Simulation summary

- Sb4O5Br2 in P21/c: r2SCAN+rVV10 unit-cell volume 451.7 Å³, number of formula units Z 2
- ZrY2RbO2N2 in R-3m: r2SCAN+rVV10 unit cell volume (hexagonal axes, 24 atoms) 355.2 Å³, volume per atom 14.80 Å³
- CaAu in Cmcm: BEEF-vdW (remark: doubtful: it relaxed to a cell whose proportions differ from the given one's by over 8%) unit cell volume 236.8 Å³, number of atoms in the cell 8
- alpha-Sn in Fd-3m: GFN1-xTB (tight binding) unit cell volume (8 atoms) 275.5 Å³
- LuLa2Mg3N3O3 in C2/m: hybrid DFT (HSE06) cell volume V (Z = 2) 343.3 Å³
- Rn in Im-3m: rVV10 cell volume V (2 atoms) 119.7 Å³
- TiZnLu2O6 in R-3: DFT (r2SCAN) unit cell volume (hexagonal axes, Z = 3) 347.5 Å³
- Ir2TaMg in P4/mmm: TPSS cell volume V (Z = 1) 62.77 Å³